DFT results

LaHfO2(AsO4) in Pbcn, No. 60 by r²SCAN+rVV10 => magnetization M 0.00 Bohr magnetons per atom
film of rock-salt LiF(100) on hexagonal LaSeF(10-10) by r²SCAN+rVV10 => work of separation per unit area 0.282 J/m2, closest atomic contact across the interface 1.92 angstrom, interfacial dipole -0.729 eV
Ti2MnRh in Fm-3m, No. 225, double counting: fixed, bands: pbesol, kelvin: 600 by PBEsol+DMFT at 600 K with a fixed double counting, paramagnetic => DMFT bandgap Eg in the PM phase 0.0 eV, m*/m_DFT from DMFT 1.20, DMFT-calculated electronic heat capacity coefficient per f.u. 3.1 mJ/(mol K²), largest long-lived local moment along one axis in paramagnetic DMFT 0.10 μ_B, largest instantaneous local magnetic moment along one axis from DMFT 1.86 μ_B
Zr3RhGa3 in Cmcm, No. 63 by r²SCAN => electron occupation of the 4d subshell per zirconium atom 3.0, barycentre of the filled part of the Zr 4d band referenced to the Fermi energy -1.73 eV, electron occupation of the 4d subshell per rhodium atom 8.3, barycentre of the filled part of the Rh 4d band referenced to the Fermi energy -2.86 eV, electron occupation of the 4s subshell per gallium atom 1.1, barycentre of the filled part of the Ga 4s band referenced to the Fermi energy -7.00 eV